Within r²SCAN+rVV10, CaMg5TlF (P4/nmm) is found to have a volume of the conventional unit cell (16 atoms) of 345.9 Å³. Within DFT-PBEsol, AgCa2Ge2 (C2/m) is found to have a volume of the conventional unit cell of 444.8 Å³ and a number of formula units Z of 4. Within SevenNet-0+D3(BJ) (machine-learned potential), ZrHfSi2O8 (I-4m2) is found to have a volume of the conventional unit cell (24 atoms) of 263.6 Å³. Within DFT-r2SCAN, Au11NiSr (C2/m) is found to have a volume of the conventional unit cell (26 atoms) of 487.8 Å³ and a volume per atom of 18.76 Å³. Within DFT-r2SCAN, SiGa (Fm-3m) is found to have a volume of the conventional unit cell of 140.1 Å³, a number of formula units Z of 4 and a volume per atom of 17.52 Å³. ZrCaGe2O7 (C2) was studied in DFT (LDA), where its volume of the conventional unit cell equals 287.4 Å³, its number of atoms in the cell equals 22 and its volume per atom equals 13.06 Å³. Sn4RuMg (I4/mcm) was studied in DFT-PBE, where its volume of the conventional unit cell (Z = 4) equals 533.3 Å³. Within DFT-PBEsol, AgNbHfMg (P4mm) is found to have a volume of the conventional unit cell (4 atoms) of 74.51 Å³. Within rev-vdW-DF2, Al3CuCa2 (R-3m) is found to have a volume of the conventional unit cell (hexagonal axes) of 361.9 Å³, a number of formula units Z of 3 and a volume per atom of 20.11 Å³. Within LAK, ZrHf4C4P (R3m) is found to have a volume of the conventional unit cell (hexagonal axes) of 414.9 Å³ and a number of atoms in the cell of 30. Within DFT-HSE06, WTaN (P4/nmm) is found to have a volume of the conventional unit cell (Z = 2) of 73.90 Å³. Within DFT-r2SCAN, Sn4Ga2Mn6Hf (P6/mmm) is found to have a volume of the conventional unit cell (13 atoms) of 231.4 Å³. Within MACE-MPA-0 (machine-learned potential), Nb3B4 (Immm) is found to have a volume of the conventional unit cell (Z = 2) of 148.8 Å³. Sn6Ba2Cs (P-3m1) was studied in DFT-PBE, where its volume of the conventional unit cell (Z = 1) equals 348.6 Å³ and its volume per atom equals 38.73 Å³. Ca3Fe2O5I2 (I4/mmm) was studied in DFT-r2SCAN, where its volume of the conventional unit cell equals 424.6 Å³ and its number of atoms in the cell equals 24. ZnHg2Mg2S5 (Cm) was studied in DFT-HSE06, where its volume of the conventional unit cell equals 466.0 Å³ and its number of formula units Z equals 2.